Calculations on the InRu/amorphous HfO2 interface with r2SCAN (remark: a learned potential made the glass; this method failed a lab check: effective work function on HfO₂) yield a Φ_m,eff of 3.95 eV.